[DFT-r2SCAN] NbRh2Ir (P4/mmm): 4d orbital population per Nb atom (occupied states) = 4.0, E_F-referenced center of mass of the occupied Nb 4d partial DOS = -3.46 eV, 4d orbital population per Rh atom (occupied states) = 8.2, E_F-referenced center of mass of the occupied Rh 4d partial DOS = -3.17 eV, 5d orbital population per Ir atom (occupied states) = 7.9, E_F-referenced center of mass of the occupied Ir 5d partial DOS = -3.39 eV
[r2SCAN+rVV10] TlGdP₂S₆ (P2₁): 6s orbital population per Tl atom (occupied states) = 2.0, band center ε_6s − E_VBM of occupied Tl states = -3.64 eV, 6p orbital population per Tl atom (occupied states) = 0.9, 5d orbital population per Gd atom (occupied states) = 1.7, 4f orbital population per Gd atom (occupied states) = 7.1, band center ε_4f − E_VBM of occupied Gd states = -4.96 eV
[DFT-r2SCAN] Ta2NbW (P4/mmm): 5d orbital population per Ta atom (occupied states) = 4.0, E_F-referenced center of mass of the occupied Ta 5d partial DOS = -1.89 eV, 4d orbital population per Nb atom (occupied states) = 4.3, E_F-referenced center of mass of the occupied Nb 4d partial DOS = -1.68 eV, 5d orbital population per W atom (occupied states) = 5.0, E_F-referenced center of mass of the occupied W 5d partial DOS = -2.05 eV
[DFT-r2SCAN] Sc2PtGa (P21/m): 3d orbital population per Sc atom (occupied states) = 1.8, E_F-referenced center of mass of the occupied Sc 3d partial DOS = -2.09 eV, 5d orbital population per Pt atom (occupied states) = 8.9, E_F-referenced center of mass of the occupied Pt 5d partial DOS = -3.77 eV, 4s orbital population per Ga atom (occupied states) = 1.3, E_F-referenced center of mass of the occupied Ga 4s partial DOS = -6.42 eV
[DFT-r2SCAN] Y₁₀Al₄Ge₁₁ (C2/m): 4p orbital population per Ge atom (occupied states) = 2.9, E_F-referenced center of mass of the occupied Ge 4p partial DOS = -2.79 eV
[DFT-r2SCAN] Au₄Zn₂Sn₃ (C2/m): 5p orbital population per Sn atom (occupied states) = 2.7, E_F-referenced center of mass of the occupied Sn 5p partial DOS = -3.40 eV
[DFT-r2SCAN] Ca₂Fe₁₂P₇ (Pm): 3d orbital population per Fe atom (occupied states) = 6.8, E_F-referenced center of mass of the occupied Fe 3d partial DOS = -2.88 eV, 3p orbital population per P atom (occupied states) = 4.1, E_F-referenced center of mass of the occupied P 3p partial DOS = -4.99 eV
[r2SCAN+rVV10] Rb₅NbS₄F₂ (Amm2): 4p orbital population per Rb atom (occupied states) = 6.0, band center ε_4p − E_VBM of occupied Rb states = -9.79 eV, 4d orbital population per Nb atom (occupied states) = 3.8, band center ε_4d − E_VBM of occupied Nb states = -2.11 eV, 3p orbital population per S atom (occupied states) = 4.8, band center ε_3p − E_VBM of occupied S states = -1.18 eV
[DFT-r2SCAN] Pd₇InAs₂Te₂ (I4/mmm): 4s orbital population per As atom (occupied states) = 1.7, E_F-referenced center of mass of the occupied As 4s partial DOS = -11.45 eV, 4p orbital population per As atom (occupied states) = 3.4, E_F-referenced center of mass of the occupied As 4p partial DOS = -3.73 eV, 5s orbital population per Te atom (occupied states) = 1.8, E_F-referenced center of mass of the occupied Te 5s partial DOS = -11.56 eV
[DFT-r2SCAN] Sc₂MgAu₄Ga (R3̄m): 3d orbital population per Sc atom (occupied states) = 2.0, E_F-referenced center of mass of the occupied Sc 3d partial DOS = -2.65 eV, 5d orbital population per Au atom (occupied states) = 9.6, E_F-referenced center of mass of the occupied Au 5d partial DOS = -5.15 eV, 4s orbital population per Ga atom (occupied states) = 1.4, E_F-referenced center of mass of the occupied Ga 4s partial DOS = -6.49 eV
[DFT-r2SCAN] Mn₃Ni₄Zn (R3̄m): 3d orbital population per Mn atom (occupied states) = 5.7, E_F-referenced center of mass of the occupied Mn 3d partial DOS = -2.97 eV, 3d orbital population per Ni atom (occupied states) = 8.8, E_F-referenced center of mass of the occupied Ni 3d partial DOS = -2.72 eV, 3d orbital population per Zn atom (occupied states) = 10, E_F-referenced center of mass of the occupied Zn 3d partial DOS = -7.48 eV
[r2SCAN+rVV10] C₂₆H₂₈N₆O₄S₂ (P1̄): 2p orbital population per C atom (occupied states) = 2.7, band center ε_2p − E_VBM of occupied C states = -4.88 eV, 1s orbital population per H atom (occupied states) = 0.7, band center ε_1s − E_VBM of occupied H states = -5.63 eV, 2p orbital population per O atom (occupied states) = 4.7, band center ε_2p − E_VBM of occupied O states = -2.85 eV